Simulation summary

crystal; symmetry; method; result
AgCuGa2Se2Te2; C2; hybrid DFT (HSE06); unit cell volume (16 atoms) 421.9 Å³
rock-salt LaSb; -; DFT (r2SCAN); cell volume (8 atoms) 282.7 Å³
WO2Br2; Cc; r²SCAN+rVV10; unit cell volume (20 atoms) 443.4 Å³
PbO2; Pnma; WC; "cell volume V 165.4 Å³; number of atoms in the cell 12"
CrMoFe2As4; Pm; DFT-PBEsol; "unit cell volume 112.7 Å³; number of formula units Z 1; volume per atom 14.09 Å³"
Rh7PdZn6Te; P3m1; DFT (r2SCAN); "unit cell volume 210.3 Å³; number of atoms in the cell 15"
Cs4NaGdTe4; I-4; DFT-PBE; "unit cell volume 1109 Å³; number of formula units Z 2"
Ti5MnRh4; P4/mmm; DFT-PBEsol; unit cell volume (10 atoms) 140.7 Å³
Ag3SbSe2S2; C2; r²SCAN+rVV10; "volume of the unit cell (16 atoms) 388.8 Å³; volume per atom 24.30 Å³"
Pb7GaSn; P312; PET-MAD-S 1.6 (machine-learned potential); "unit-cell volume 269.0 Å³; number of atoms in the cell 9"
LaSc3As4; Cmmm; DFT (r2SCAN); "unit cell volume (Z = 2) 366.5 Å³; volume per atom 22.90 Å³"
Mo3N4Te7I4; P1; r²SCAN+rVV10; "unit-cell volume 586.4 Å³; number of formula units Z 1"
NaLiBr2; I-42d; r²SCAN+rVV10; "volume of the unit cell 459.5 Å³; number of atoms in the cell 16"
Pb3SnTi2O9; Pmm2; SevenNet-l3i5 (machine-learned potential); "unit cell volume 220.2 Å³; number of atoms in the cell 15; volume per atom 14.68 Å³"
SrPdPuS3; P21/m; DFT (r2SCAN); unit-cell volume (12 atoms) 281.5 Å³
corundum-type V2O3; R-3c; SCAN; "conventional cell volume (hexagonal axes) 300.0 Å³; number of formula units Z 6"